With PBEsol, we obtain for MgCd2ZnSe4 in R3m a volume of the conventional unit cell (hexagonal axes) of 627.5 Å³, a number of atoms in the cell of 24 and a volume per atom of 26.15 Å³.

Calculations on tetragonal ScPd₆Au in P4/mmm, tetragonal with r2SCAN yield a volume of the conventional unit cell of 125.0 Å³ and a number of formula units Z of 1.

With PET-MAD-S 1.6 (machine-learned potential), we obtain for InGa2AlSb4 in P-42m a volume of the conventional unit cell of 244.5 Å³ and a number of atoms in the cell of 8.

Calculations on orthorhombic dicobalt phosphide with PBEsol yield a volume of the conventional unit cell (12 atoms) of 122.6 Å³.

With PBEsol, we obtain for orthorhombic IrRuRh₄Ni₂Al₈ in Imm2, orthorhombic a volume of the conventional unit cell (32 atoms) of 412.1 Å³.

Calculations on thenardite-type silver sulfate with PBEsol yield a volume of the conventional unit cell (56 atoms) of 754.6 Å³.

Calculations on tetragonal NaBr₂F in P4/mmm, tetragonal with revTPSS yield a volume of the conventional unit cell (4 atoms) of 97.33 Å³.

Calculations on rhombohedral ScBr₃ (scandium bromide) in R3̄, rhombohedral with rVV10 yield a volume of the conventional unit cell (hexagonal axes) of 722.6 Å³ and a number of atoms in the cell of 24.

With SCAN, we obtain for tetragonal CsHS (cesium hydrosulfide) in I4mm, tetragonal a volume of the conventional unit cell (6 atoms) of 200.0 Å³ and a volume per atom of 33.34 Å³.

Calculations on Sr2PtZn in P4/mmm with MS-B86bl yield a volume of the conventional unit cell (4 atoms) of 110.6 Å³ and a volume per atom of 27.66 Å³.

Calculations on thortveitite-type cobalt pyrophosphate with PET-OMat-S (machine-learned potential) yield a volume of the conventional unit cell of 243.7 Å³ and a number of formula units Z of 2.

Calculations on orthorhombic YAl₃Ga₂N₆ in Pmm2, orthorhombic with PET-OMAD-S (machine-learned potential) yield a volume of the conventional unit cell of 117.5 Å³ and a number of formula units Z of 1.

With r²SCAN+rVV10, we obtain for monoclinic LaGeSe₃ in P2₁/c, monoclinic a volume of the conventional unit cell (Z = 4) of 531.4 Å³.

Calculations on orthorhombic RuPt₄NiSi₄ in Amm2, orthorhombic with BEEF-vdW yield a volume of the conventional unit cell (Z = 2) of 292.8 Å³.

Calculations on Li2TlAlSe2S2 in C2 with MACE-MPA-0 (machine-learned potential) yield a volume of the conventional unit cell (16 atoms) of 380.2 Å³.

Calculations on tetragonal ScAsSe in P4/nmm, tetragonal with r2SCAN yield a volume of the conventional unit cell (6 atoms) of 117.6 Å³.

Calculations on tetragonal ThBC in P4₁22, tetragonal with r2SCAN yield a volume of the conventional unit cell (24 atoms) of 364.6 Å³.

With r2SCAN, we obtain for monoclinic CsClF₂ in C2/m, monoclinic a volume of the conventional unit cell of 227.8 Å³ and a number of formula units Z of 2.

With SevenNet-l3i5 (machine-learned potential), we obtain for tetragonal Fe₅Ge₃ in I4/mcm, tetragonal a volume of the conventional unit cell of 407.7 Å³ and a number of atoms in the cell of 32.

With SevenNet-0 (machine-learned potential), we obtain for tetragonal Nb₃Ru₄Ag in I4/mmm, tetragonal a volume of the conventional unit cell of 258.1 Å³ and a number of atoms in the cell of 16.

Calculations on tetragonal CuGaZn in P4/nmm, tetragonal with r²SCAN+SOC yield a volume of the conventional unit cell of 93.16 Å³ and a number of formula units Z of 2.

Calculations on cubic SrHg in Pm3̄m, cubic with PBE yield a volume of the conventional unit cell of 65.32 Å³ and a number of formula units Z of 1.

Calculations on P2Se3 in C2/m with r²SCAN+rVV10 yield a volume of the conventional unit cell of 456.2 Å³ and a number of atoms in the cell of 20.

With PET-MAD-S 1.6 (machine-learned potential), we obtain for hexagonal LaRu₃Si₂ in P6/mmm, hexagonal a volume of the conventional unit cell (6 atoms) of 100.0 Å³ and a volume per atom of 16.67 Å³.